Computed values

According to HSE06 with spin-orbit coupling where it matters, averaged at 300 K, over all directions, MgAl$_{2}$As$_{2}$Te in #36 (carriers: holes) has an average hole effective mass (HSE06) of 0.59 m₀.
According to HSE06 with spin-orbit coupling where it matters, averaged at 300 K, ZnAl2P2S in P3m1 has an average hole effective mass (HSE06) of 0.78 m₀.